DFT results

HSE06 run on CuIn4AlSe8 (P-42m) finished: lattice constant a = 5.839 Å, lattice constant c = 11.38 Å, density = 5.059 g/cm³, mean distance to the nearest neighbour = 2.469 Å
r2SCAN run on PaCuPO (P4/nmm) finished: nearest neighbours (Pa–O) = 2.34 Å, nearest neighbours (Cu–P) = 2.38 Å
r2SCAN run on Li5AgTa2Te8 (I-4m2) finished: formation energy = -0.71 eV/atom
LDA run on NiAsSe (Pmn21) finished: formation energy = -0.36 eV/atom
r2SCAN+rVV10 with HSE06 band edges run on Zn(N3)2 (P21/c), P_N, reduced coordinates (0.41, 0.57, 0.82), position 4e finished: zero phonon line (hole capture at charge -1) = 2.67 eV, relaxation energy (hole capture at charge -1) = 1.12 eV, mean phonon energy (hole capture at charge -1) = 77 meV, classical barrier to nonradiative capture (hole capture at charge -1) = 0.54 eV, emission peak if radiative (hole capture at charge -1) = 1.55 eV, emission width at 300 K (hole capture at charge -1) = 0.73 eV
HSE06 run on NiIrF6 (10-12) (P-31c), top layer 2 F, then 2 F, from the bulk band edges finished: surface ionization energy = 9.36 eV
r2SCAN run on BaCr4S7 (P21/c) finished: hole mass (at 2° from c) = 1.3 m_e, hole mass (along b) = 4.8 m_e, hole mass (at 2° from the normal to the bc plane) = 5.6 m_e
r2SCAN and r2SCAN+rVV10 run on Sr2CaS3 (P-3m1) finished: electronic permittivity = 4.41, ionic permittivity = 5.97, refractive index = 2.10, birefringence = 0.001, reflectance below the gap = 0.126, electronic polarisability = 19.6 Å³ per formula unit
r2SCAN+rVV10 with HSE06 band edges run on CaAgSbTe3 (P21/m), Ag on Ca's site, in the growth that favours it most finished: formation energy with Fermi level at valence band top (charge 0) = 0.37 eV, formation energy with Fermi level at valence band top (charge -1) = 0.37 eV, formation energy with Fermi level at valence band top (charge -2) = 2.01 eV, formation energy with Fermi level at valence band top (charge -3) = 3.38 eV
r2SCAN+rVV10 shifted to the HSE06 gap run on FrKNaBi (P-3m1) finished: computed onset above band gap = 0.22 eV, onset of direct absorption at 10 per μm = 1.67 eV, direct absorption at 589 nm = 23 per μm, efficiency of an ideal solar cell 0.5 μm thick by direct absorption = 6.2 %
r2SCAN+rVV10 run on C20H20N2NiO10 (P-1) finished: nearest neighbours (Ni–O) = 2.00 Å
r2SCAN run on K2CeUO6 (Fm-3m) finished: mean Bader basin volume (K) = 18.8 Å³, mean Bader basin volume (Ce) = 15.7 Å³, mean Bader basin volume (U) = 14.1 Å³, mean Bader basin volume (O) = 15.7 Å³
PBEsol run on Ni3Pt9Al4 (Amm2) finished: formation energy = -0.68 eV/atom
r2SCAN run on Sr6CaBi2F10 (I4/mmm) finished: energy above competing phases = 7 meV/atom
r2SCAN+rVV10 run on C4H4N2NiO10V4 (Cmcm) finished: magnetisation = 0.17 T
r2SCAN run on rhombohedral Zn2GeO4 finished: rms displacement along one axis at 0 K (Zn) = 0.043 Å, rms displacement along one axis at 0 K (Ge) = 0.037 Å, rms displacement along one axis at 0 K (O) = 0.060 Å
HSE06 run on SrCaTi2N4 (P4mm) finished: computed smallest direct gap = 1.903 eV
r2SCAN with HSE06 band edges run on scheelite-type LuVO4 (I41/a), vanadium-on-lutetium antisite, under the most favorable growth conditions for the defect (remark: further charges may be stable) finished: formation energy with Fermi level in mid gap = 1.37 eV
r2SCAN run on CaCuHg2F8 (P-1) finished: magnetic moment = 0.08 μB/atom
r2SCAN run on La2Y3S4 (C2/m) finished: elastic constant (C46) = -11.5 GPa
HSE06 with spin–orbit coupling run on orthorhombic-I ZrO2 (Pbca), conduction electrons finished: Seebeck coefficient at 300 K (doping 1e+18 per cm³) = -577 μV/K, Seebeck coefficient at 300 K (doping 1e+19 per cm³) = -380 μV/K, Seebeck coefficient at 300 K (doping 1e+20 per cm³) = -194 μV/K, Seebeck coefficient at 300 K (doping 1e+21 per cm³) = -76 μV/K
HSE06 with spin–orbit coupling run on CaMgGe (P-62m), electrons finished: highest power factor over relaxation time (300 K) = 29 ×10¹⁰ W/(m K² s), highest power factor over relaxation time (600 K) = 65 ×10¹⁰ W/(m K² s), highest power factor over relaxation time (900 K) = 92 ×10¹⁰ W/(m K² s)
HSE06 with spin–orbit coupling run on Ca2Sb2O7 (Imma), holes finished: Seebeck coefficient at 900 K (doping 1e+18 per cm³) = 798 μV/K, Seebeck coefficient at 900 K (doping 1e+19 per cm³) = 600 μV/K, Seebeck coefficient at 900 K (doping 1e+20 per cm³) = 402 μV/K, Seebeck coefficient at 900 K (doping 1e+21 per cm³) = 206 μV/K
r2SCAN run on CrMnRuGe (F-43m) finished: permittivity at 633 nm (ε1) = 13, permittivity at 633 nm (ε2) = 19